r²SCAN predicts that TlNbWO6 [Imma] has a unit cell volume of 556.6 Å³, a number of formula units Z of 4 and a volume per atom of 15.46 Å³.
GGA-PBEsol gives Pt<sub>11</sub>PdHf<sub>2</sub>Sc<sub>2</sub> [I4/mmm] a conventional cell volume of 497.4 Å³, a number of atoms in the cell of 32 and a volume per atom of 15.54 Å³.